NaAgCdGeSe₄ in I4̄ (-0.5% uniaxial strain along [100]) was studied in evGW@r²SCAN, where its theoretical electronic band gap equals 2.2 eV.

Bi₂MnTeO₈ in Cmmm was studied in hybrid DFT (HSE06), where its theoretical electronic band gap equals 0.0 eV.

LaGdAu₂Ge₂ (lanthanum gadolinium gold germanide) in P3m1 was studied in hybrid DFT (HSE06), where its theoretical electronic band gap equals 0.0 eV.

Within HSE06+D3(BJ), Pd₃TeS₅ in Cm is found to have a theoretical electronic band gap of 0.0 eV.